Calculated properties

When Cr1 Pd2 Te4 [C2/m] (+−+− spin arrangement) is calculated with DFT (r2SCAN), the net magnetic moment is 0.00 μB/atom.